Simulation summary

[DFT (r2SCAN)] SnPb₂S₃ (tin lead sulfide) [No. 164]: elastic constant C33 = 86.10 GPa, elastic constant C44 = 48.02 GPa, Poisson's ratio (Hill average) = 0.262, longitudinal speed of sound in a polycrystal = 3.891 km/s, transverse speed of sound in a polycrystal = 2.211 km/s, elastic Debye temperature = 247.1 K
[B3LYP] scandium aluminate perovskite: elastic constant C33 = 411 GPa, elastic constant C44 = 118 GPa, elastic constant C66 = 158 GPa
[RPBE] B1 rubidium chloride: elastic constant C33 = 22.6 GPa, elastic constant C44 = 5.3 GPa, elastic constant C66 = 5.3 GPa; vs experiment: C44 = 4.93 GPa (NaCl type, single crystal, 4.2 K)
[r²SCAN+rVV10] rocksalt chromium nitride [No. 225]: elastic constant C33 = 627 GPa, elastic constant C44 = 160 GPa, elastic constant C66 = 160 GPa